We ran r2SCAN on orthorhombic Y2Au3Si (Fmmm) and found that its ε_2^inter(3 eV) is 6.3 and its ε_2^inter(5 eV) is 8.8.
When monoclinic Hf4CoPd11 (C2/m) is calculated with r2SCAN, the crystallographic density D_x is 12.94 g/cm3, the decomposition energy (negative if stable) is 39 meV atom⁻¹, the cohesive energy (E_coh) is 5.49 eV atom⁻¹ and the N(E_F) is 0.25 per eV per atom.